Computed values

Within LAK, tetragonal MgYPd5P2 in P4/mmm, no. 123 is found to have a unit cell volume (Z = 1) of 149.5 Å³.
Within HSE, CuPS in Pnma is found to have a volume of the unit cell (Z = 4) of 211.1 Å³.
monoclinic SiPN3 in P2_1, no. 4 was studied in r²SCAN, where its unit-cell volume (10 atoms) equals 112.1 Å³.
Within MACE-MPA-0 (machine-learned potential), monoclinic MgCd2ZnSO3 in Pm, no. 6 is found to have a conventional cell volume of 130.4 Å³, a number of formula units Z of 1 and a volume per atom of 16.30 Å³.
Within r²SCAN, chalcopyrite CuBS2 is found to have a conventional cell volume (16 atoms) of 225.0 Å³.
Hf4AlC2Te in P-6m2 was studied in rMS-RPBEl, where its volume of the unit cell equals 135.7 Å³ and its number of atoms in the cell equals 8.
orthorhombic BaZn2O3 in Immm, no. 71 was studied in r²SCAN, where its volume of the unit cell (12 atoms) equals 159.4 Å³ and its volume per atom equals 13.28 Å³.
monoclinic CaMnF6 in C2/m, no. 12 was studied in GGA-PBEsol, where its volume of the conventional unit cell equals 246.8 Å³ and its number of formula units Z equals 2.
Within PET-OMat-S (machine-learned potential), cubic Au3Ge in Pm-3m, no. 221 is found to have a volume of the conventional unit cell (Z = 1) of 72.97 Å³.
hexagonal MnFeSn in P6_3/mmc, no. 194 was studied in GGA-PBEsol, where its unit cell volume equals 85.08 Å³, its number of atoms in the cell equals 6 and its volume per atom equals 14.18 Å³.
Within SOGGA, trigonal V3ReW2P6 in P-31m, no. 162 is found to have a volume of the conventional unit cell of 159.5 Å³, a number of atoms in the cell of 12 and a volume per atom of 13.29 Å³.
Within r²SCAN, trigonal Mg3Pd4Al2 in P-3m1, no. 164 is found to have a unit cell volume (9 atoms) of 138.6 Å³.
filled skutterudite PrFe4P12 was studied in r²SCAN, where its conventional cell volume (34 atoms) equals 473.6 Å³.
CsRbHfF6 in P-31c was studied in r²SCAN, where its unit cell volume (Z = 2) equals 414.9 Å³ and its volume per atom equals 23.05 Å³.
Zn7Se5Te2 in R3m was studied in r²SCAN, where its volume of the unit cell (hexagonal axes, 42 atoms) equals 1023 Å³.
tetragonal TmFe4Ge2 in P4_2/mnm, no. 136 was studied in r²SCAN, where its conventional cell volume equals 208.7 Å³ and its number of formula units Z equals 2.
Within r2SCAN+rVV10, phenakite (Be2SiO4) is found to have a cell volume (hexagonal axes) of 1104 Å³ and a number of formula units Z of 18.
Within r²SCAN, cubic Ca2SnSe4 in Fd-3m, no. 227 is found to have a volume of the unit cell of 1620 Å³, a number of atoms in the cell of 56 and a volume per atom of 28.93 Å³.
ilmenite-type ZnSnO3 in R-3 was studied in rigid-ion Morse (force field), where its conventional cell volume (hexagonal axes, Z = 6) equals 336.6 Å³.
rock-salt ZnS in Fm-3m, no. 225 was studied in r²SCAN, where its cell volume (Z = 4) equals 129.8 Å³.
Within HSE, rhombohedral Pb4O7 in R-3, no. 148 is found to have a volume of the unit cell (hexagonal axes) of 1181 Å³ and a number of formula units Z of 6.
Within GGA-PBEsol, LaYTe3 in P3m1 is found to have a unit cell volume (5 atoms) of 168.2 Å³.
tetradymite-type Bi2Te2Se in R-3m, no. 166 was studied in HSE06+D3, where its volume of the unit cell (hexagonal axes) equals 488.7 Å³ and its number of formula units Z equals 3.
rhombohedral ordered Mg0.5Hg0.5Te in R-3m, no. 166 was studied in GGA-PBEsol, where its cell volume V (hexagonal axes, 12 atoms) equals 322.2 Å³ and its volume per atom equals 26.85 Å³.